[HSE06 hybrid DFT] KTP-type KSnO(PO4), interstitial Sn (Sn(i)) (remark: further charges may be stable): transition level ε(3+/2+) measured from the VBM = 0.27 eV, transition level ε(3+/2+) measured down from the CBM = 4.92 eV, transition level ε(2+/0) measured from the VBM = 3.91 eV, transition level ε(2+/0) measured down from the CBM = 1.28 eV
[HSE06 hybrid DFT] C21H14BrClN2 in P-1, O on Cl's site: transition level ε(0/-) measured from the VBM = 2.27 eV, transition level ε(0/-) measured down from the CBM = 1.75 eV
[r2SCAN with HSE06 band edges] rutile SnO2 in P4_2/mnm, P-for-O substitution (P(O)) (remark: further charges may be stable): transition level ε(+/0) measured from the VBM = 2.69 eV, transition level ε(+/0) measured down from the CBM = 0.15 eV
[r2SCAN with HSE06 band edges] tetragonal CuGa3As2Se2 in P-4m2, Mg-for-Cu substitution (Mg(Cu)): transition level ε(+/0) measured from the VBM = 0.96 eV, transition level ε(+/0) measured down from the CBM = 0.01 eV
[HSE06 hybrid DFT] monoclinic AlTaO4 in C2/m, antisite Ta on the Al sublattice (Ta(Al)): transition level ε(2+/+) measured from the VBM = 4.29 eV, transition level ε(2+/+) measured down from the CBM = 1.46 eV, transition level ε(+/0) measured from the VBM = 4.67 eV, transition level ε(+/0) measured down from the CBM = 1.07 eV, transition level ε(0/-) measured from the VBM = 5.20 eV, transition level ε(0/-) measured down from the CBM = 0.54 eV
[HSE06 hybrid DFT] monoclinic SbAs3Se6 in P2_1/m, N-for-Se substitution (N(Se)), on the 2e position, fractional coordinates 0.6, 0.25, 0.44: transition level ε(0/-) measured from the VBM = 0.00 eV, transition level ε(0/-) measured down from the CBM = 0.94 eV
[HSE06 hybrid DFT] BaCu2O2 in I41/amd, O vacancy (remark: further charges may be stable): transition level ε(2+/+) measured from the VBM = 0.01 eV, transition level ε(2+/+) measured down from the CBM = 2.58 eV, transition level ε(+/0) measured from the VBM = 0.68 eV, transition level ε(+/0) measured down from the CBM = 1.90 eV
[r2SCAN with HSE06 band edges] orthorhombic LaScO3, Zr-for-La substitution (Zr(La)): transition level ε(+/0) measured from the VBM = 5.00 eV, transition level ε(+/0) measured down from the CBM = 0.85 eV, transition level ε(0/-) measured from the VBM = 5.40 eV, transition level ε(0/-) measured down from the CBM = 0.45 eV
[r2SCAN with HSE06 band edges] stillwellite-type LaGeBO5 in P3_1, Ge vacancy defect (Vac(Ge)): transition level ε(-/2-) measured from the VBM = 2.31 eV, transition level ε(-/2-) measured down from the CBM = 3.78 eV, transition level ε(2-/4-) measured from the VBM = 2.55 eV, transition level ε(2-/4-) measured down from the CBM = 3.54 eV
[HSE06 hybrid DFT] trigonal LiNbO3, H-for-O substitution (H(O)) (remark: further charges may be stable): transition level ε(+/0) measured from the VBM = 4.14 eV, transition level ε(+/0) measured down from the CBM = 0.98 eV
[HSE06 hybrid DFT] tetragonal Ba3In2O6 in I4/mmm, antisite In on the Ba sublattice (In(Ba)), crystallographic site 2a located at 0, 0, 0: transition level ε(+/0) measured from the VBM = 2.09 eV, transition level ε(+/0) measured down from the CBM = 0.01 eV
[r2SCAN with HSE06 band edges] tetragonal CuMg2GaSe4 in I-42m, Se vacancy defect (Vac(Se)): transition level ε(2+/0) measured from the VBM = 0.79 eV, transition level ε(2+/0) measured down from the CBM = 1.43 eV